| Crystal | Space group | Case | Method | Result |
|---|---|---|---|---|
| GaPt4Ca2Si3 | No. 115 | - | DFT (r2SCAN) | unscreened Drude plasma frequency ħω_p 4.62 eV; unscreened plasma energy (minimum over polarisation directions) 2.59 eV; first (lowest) plasmon energy 17.01 eV; −ε′/ε″ (633 nm) 0.78; solar absorptance of an opaque sample 34 %; visible light transmission (VLT) through a 10 nm film 35 % |
| PuCe3Rb4Te8 | No. 166 | - | r2SCAN+rVV10 | formation energy -1.61 eV atom⁻¹ |
| PbCu2Ni3 | No. 129 | - | DFT (r2SCAN) | formation energy 0.09 eV atom⁻¹ |
| ordered Mg0.5Cd0.5Te | No. 160 | T/K = 300 | r2SCAN+rVV10 | phonon frequency below which 50% of the heat is carried 26 cm^-1; phonon frequency below which 90% of the heat is carried 64 cm^-1 |